Calculated properties

With r2SCAN, we obtain for Y$_2$Co$_2$I [#166] a volume of the unit cell (hexagonal axes) of 355.1 Å³ and a number of atoms in the cell of 15.

Calculations on Sr(SeH)I [#186] with r2SCAN+rVV10 yield a volume of the unit cell of 250.1 Å³ and a number of atoms in the cell of 8.

With r2SCAN, we obtain for VCu$_2$Zn [#129] a volume of the unit cell (Z = 10) of 502.8 Å³.

Calculations on CdZn$_5$ [#65] with MACE-MPA-0 (machine-learned potential) yield a volume of the unit cell of 196.0 Å³ and a number of formula units Z of 2.

With r2SCAN, we obtain for Ba$_3$SO$_6$ [#225] a volume of the unit cell of 588.8 Å³, a number of atoms in the cell of 40 and a volume per atom of 14.72 Å³.

Calculations on Y$_2$Rh$_5$P$_2$ [#123] with r2SCAN yield a volume of the unit cell of 144.3 Å³ and a number of formula units Z of 1.

With PET-MAD-S 1.6 (machine-learned potential), we obtain for GeO2 [I41/amd] a volume of the unit cell (Z = 4) of 123.9 Å³.

Calculations on LaYLu2O6 [R32] with SevenNet-0 (machine-learned potential) yield a volume of the unit cell (hexagonal axes, 30 atoms) of 434.8 Å³.

Calculations on RaSrEuBiO$_6$ [#2] with r2SCAN yield a volume of the unit cell (Z = 2) of 321.8 Å³.

With r2SCAN, we obtain for LaPtSbO$_6$ [#149] a volume of the unit cell of 125.5 Å³ and a number of atoms in the cell of 9.

Calculations on rock-salt GaTe [Fm-3m] with MACE-MPA-0 (machine-learned potential) yield a volume of the unit cell (Z = 4) of 207.6 Å³.

Calculations on Pb$_2$ZnTe$_3$ [#160] with r2SCAN yield a volume of the unit cell (hexagonal axes, 36 atoms) of 1207 Å³ and a volume per atom of 33.53 Å³.